* monoclinic AlIr2Ca2 (C2/c): r²SCAN atomic volume 20.8 Å³/atom
* monoclinic IrCa3SrO6 (C2): HSE calculated energy band gap 1.57 eV
* Ba4Hf3TiO12 (Amm2): r²SCAN (remark: signs depend on the cell's orientation) piezoelectric modulus e15 0.33 C/m2, piezoelectric modulus e24 0.82 C/m2, piezoelectric modulus e31 -0.11 C/m2, piezoelectric modulus e32 0.58 C/m2, piezoelectric modulus e33 1.00 C/m2
* monoclinic UBeCsS4 (P21/m): r²SCAN+rVV10 electron effective mass m* 2.60 m0
* tetragonal ordered Cd0.5Hg0.5S (P4/mmm): MACE-MPA-0 (machine-learned potential) G_VRH 24.42 GPa, VRH Young's modulus 65.44 GPa, second-order elastic constant C11 103.4 GPa, second-order elastic constant C12 50.61 GPa, second-order elastic constant C13 52.51 GPa, second-order elastic constant C33 96.38 GPa
* monoclinic TaZr2N3 (C2/m): GGA-PBEsol electronic density of states near the Fermi level (within about 0.4 eV) 0.362 states/eV per atom, maximum phonon frequency at Γ (simulation cell) 570.5 cm^-1
* chalcopyrite SnMgSb2: r²SCAN+rVV10 electron effective mass m* 0.10 m0
* monoclinic HPO3 (P21/c): r²SCAN+rVV10 m_e* at 4° from c 0.35 m0, conduction-band effective mass along b 0.81 m0, electron effective mass at 4° from the normal to the bc plane 0.84 m0
* tetragonal In3NiAg12 (P4/mmm): SevenNet-l3i5 (machine-learned potential) formation energy from the elements 0.02 eV/atom
* Mn (R-3m), at 15 GPa: CHGNet 0.3.0 (machine-learned potential) frequency of the lowest Γ-point optical mode (negative values denote imaginary frequencies) 80.93 cm^-1
* monoclinic Bi2RhCoHf2 (Pm): HSE calculated lowest direct bandgap 1.07 eV, calculated SOC-corrected band gap 0.90 eV, calculated smallest direct gap including spin–orbit coupling (SOC) 1.02 eV
* C4H6N4O3Se2 (P-1), on the lattice of C4H6N4O3S2: HSE06+D3(BJ) electron effective mass m* 2.15 m0
* monoclinic Co3V2MgSb3 (Cc): r²SCAN formation energy from the elements -0.29 eV/atom
* amorphous TeO2, F on O's site, mean over sites: HSE (remark: this method failed its lab check; a learned potential made the glass; only 3 of 6 sites gave a value) effective U for charge state 0 -1.00 eV
* Ba3AlF9 (Pnma): r²SCAN energy above the ground-state hull 8 meV atom⁻¹, energy of cohesion 5.48 eV/atom, mass density 4.89 g/cm^3
* Mg2ZnS3 (Cc), at 600 K: r²SCAN median mean free path of heat-carrying phonons 49 nm, v_median of heat-carrying phonons 3.1 km/s, median τ of heat-carrying phonons 13 ps